Simulation summary

According to DFT-PBEsol, monoclinic WTa3Si2Ge2 (space group No. 6) has a conventional cell volume of 126.7 Å³ and a number of atoms in the cell of 8.

According to PET-MAD-S 1.6 (machine-learned potential), tetragonal ordered Rb0.5Li0.5Br (space group No. 129) has a conventional cell volume of 248.2 Å³ and a number of atoms in the cell of 8.

At the DFT-r2SCAN level, tetragonal K2FeGeTe4 (space group No. 121) shows a conventional cell volume (Z = 2) of 524.5 Å³ and a volume per atom of 32.78 Å³.

According to DFT-HSE06, PtZn7Ag (space group Fmm2) has a conventional cell volume (36 atoms) of 536.7 Å³ and a volume per atom of 14.91 Å³.

According to DFT-r2SCAN, hexagonal Ca3PtSn3Ge2 (space group No. 189) has a conventional cell volume of 213.7 Å³ and a number of formula units Z of 1.

According to DFT-PBE, monoclinic ordered CdSe0.2Te0.8 (space group No. 12) has a conventional cell volume (20 atoms) of 552.1 Å³.

At the DFT-PBEsol level, rhombohedral SrAs2Sc2O7 (space group No. 155) shows a conventional cell volume (hexagonal axes, 36 atoms) of 638.8 Å³ and a volume per atom of 17.74 Å³.

According to r2SCAN+rVV10, trigonal Co3TiS5 (space group No. 164) has a conventional cell volume of 1051 Å³ and a number of formula units Z of 8.

At the DFT-r2SCAN level, orthorhombic NiNb2N4 (space group No. 26) shows a conventional cell volume (14 atoms) of 156.8 Å³ and a volume per atom of 11.20 Å³.

According to r2SCAN+rVV10, orthorhombic SrPd2Bi (space group No. 59) has a conventional cell volume (Z = 2) of 191.5 Å³.

According to DFT-r2SCAN, orthorhombic V3CrMo (space group No. 63) has a conventional cell volume of 265.0 Å³, a number of formula units Z of 4 and a volume per atom of 13.25 Å³.

According to DFT-PBEsol, TaNbFe (space group Imma) has a conventional cell volume (12 atoms) of 182.8 Å³.

According to DFT-r2SCAN, cubic Ti3Al2O (space group No. 213) has a conventional cell volume of 326.4 Å³ and a number of atoms in the cell of 24.

At the DFT-r2SCAN level, orthorhombic Ti2Ni3P3 (space group No. 62) shows a conventional cell volume of 406.7 Å³ and a number of formula units Z of 4.

According to DFT-PBE, cubic germanium telluride has a conventional cell volume (8 atoms) of 217.6 Å³.

According to DFT-r2SCAN, Tl2(BF4)F4 (space group C222) has a conventional cell volume (Z = 2) of 327.1 Å³.

At the MACE-MPA-0 (machine-learned potential) level, orthorhombic MnFe (space group No. 59) shows a conventional cell volume (4 atoms) of 41.67 Å³.

According to DFT-r2SCAN, LaSn3Si3 (space group P4/nmm) has a conventional cell volume (Z = 2) of 329.1 Å³.

According to r2SCAN+rVV10, monoclinic Ba6IrP2Br3 (space group No. 12) has a conventional cell volume (24 atoms) of 856.6 Å³ and a volume per atom of 35.69 Å³.

According to DFT-PBEsol, rhombohedral MgZnPt2O6 (space group No. 146) has a conventional cell volume (hexagonal axes) of 315.1 Å³, a number of formula units Z of 3 and a volume per atom of 10.50 Å³.

At the r2SCAN+SOC level, rhombohedral TiNb2Si2C5 (space group No. 160) shows a conventional cell volume (hexagonal axes) of 374.4 Å³ and a number of atoms in the cell of 30.

At the DFT-r2SCAN level, Cu12ZnAl2GeS16 (space group I-42m) shows a conventional cell volume of 1146 Å³ and a number of formula units Z of 2.

At the r2SCAN+rVV10 level, orthorhombic Al2GeSb2 (space group No. 44) shows a conventional cell volume of 557.8 Å³ and a number of formula units Z of 4.

At the r2SCAN+D4 level, FeSiO3 (space group Pbca) shows a conventional cell volume (80 atoms) of 864.0 Å³.

At the AM05 level, cubic Ge2SiN4 (space group No. 227) shows a conventional cell volume (Z = 8) of 524.8 Å³ and a volume per atom of 9.371 Å³.

At the r2SCAN+D3(BJ) level, monoclinic ZnGePAs (space group No. 9) shows a conventional cell volume of 333.3 Å³ and a number of atoms in the cell of 16.

According to CHGNet 0.3.0 (machine-learned potential), BaSiO3 (space group P212121) has a conventional cell volume of 336.0 Å³, a number of formula units Z of 4 and a volume per atom of 16.80 Å³.

According to DFT-HSE06, tetragonal TiRhCu2 (space group No. 139) has a conventional cell volume of 104.5 Å³ and a number of formula units Z of 2.

At the BLYP level, trigonal LaYCu2Se4 (space group No. 164) shows a conventional cell volume (8 atoms) of 267.3 Å³.

According to r2SCANh, monoclinic aluminum chloride (space group No. 12) has a conventional cell volume (16 atoms) of 372.8 Å³.

According to DFT-PBE, cubic MgAuZn2 (space group No. 225) has a conventional cell volume of 258.3 Å³ and a number of formula units Z of 4.

At the DFT-r2SCAN level, orthorhombic Hg3Pt2Ir3Te6 (space group No. 63) shows a conventional cell volume (56 atoms) of 1345 Å³.